First-principles data

## orthorhombic Mg5(BO3)3F (space group Pnma), fluorine vacancy defect
r²SCAN with HSE06 band edges results
emission width at 300 K (hole capture at charge 0): 0.83 eV

## zinc-blende GeSi, substitutional strontium impurity at the germanium site
r²SCAN with HSE06 band edges results
remark: further charges may be stable
emission width at 300 K (hole capture at charge -1): 0.22 eV

## orthorhombic SrTiO3 (strontium titanium oxide) (space group Imma), substitutional nitrogen impurity at the oxygen site, 8g (0.25, 0.51, 0.25)
r²SCAN with HSE06 band edges results
remark: further charges may be stable; By its imaginary polar vibration the perfect crystal would distort at 0 K, and these numbers are for the undistorted form
emission width at 300 K (electron capture at charge 0): 0.66 eV

## monoclinic ErMoO4F (space group P21/c), substitutional cobalt impurity at the molybdenum site
r²SCAN with HSE06 band edges results
emission width at 300 K (hole capture at charge -2): 0.63 eV

## HP2-silicon disulfide (space group P21/c), substitutional nitrogen impurity at the sulfur site, atomic position 4e: 0.41, 0.14, 0.58
r²SCAN with HSE06 band edges results
emission width at 300 K (electron capture at charge 0): 0.50 eV

## tetragonal BeO (beryllia) (space group P42/mnm), substitutional nitrogen impurity at the oxygen site
r²SCAN with HSE06 band edges results
emission width at 300 K (electron capture at charge 0): 0.93 eV

## Dy2O3 (space group Ia-3), F on O's site
DD-RSH-CAM results
remark: further charges may be stable
emission width at 300 K (hole capture at charge 0): 0.69 eV

## tetragonal K2MgH4 (space group I4/mmm), substitutional barium impurity at the potassium site
r²SCAN with HSE06 band edges results
emission width at 300 K (hole capture at charge 0): 0.49 eV